First-principles data

crystal; space group; functional; remark; result
cubic copper(II) hexafluorozirconate; -; rev-vdW-DF2; -; net moment 1.00 μB/formula unit
RuCoSnAl; P4mm; PBEsol; -; total spin moment 0.29 μB/formula unit
enargite-type copper(I) tetrathiophosphate; -; HSE06; -; total magnetic moment 0.00 μB per formula unit
MgMnAu2; P4/mmm; r2SCAN; other calculations of this phase find no net moment; total magnetic moment per formula unit 4.42 μB
LiAlC; Pnma; r2SCAN+rVV10; -; total magnetic moment 0.00 μB/formula unit
Fe3PtNi2; P3m1; PBEsol; another spin order may be lower; total magnetic moment 9.34 μB per formula unit
RaAcTl2; Fm-3m; r2SCAN; -; total moment μ_tot 0.00 μB per formula unit
Sc10CoRu; P-1; r2SCAN; another spin order may be lower; net moment per formula unit 2.83 μB
Co2NiCu3; P3m1; SCAN+rVV10; another spin order may be lower; total spin moment 4.32 μB/formula unit
SnV4Te8; F-43m; r2SCAN+rVV10; -; magnetic moment per formula unit 7.79 μB
BaTi5GaN2; P-1; r2SCAN; the magnetic order is undecided; magnetic moment 0.00 μB/formula unit
K2Ag7Cd8; P-3; PBEsol; -; magnetic moment per formula unit 0.00 μB
LaMg2Sb2; P-3m1; r2SCAN; -; net moment per formula unit 0.00 μB
lutetium monotelluride (LuTe); P6_3/mmc; r2SCAN; -; net moment per formula unit 0.00 μB
V2Cu3Pd3; C222; PBEsol+SOC; not the ground state; magnetic moment per formula unit 2.04 μB
palladium(II) selenite (PdSeO3); P2_1/m; r2SCAN+rVV10; -; total magnetic moment 0.00 μB/formula unit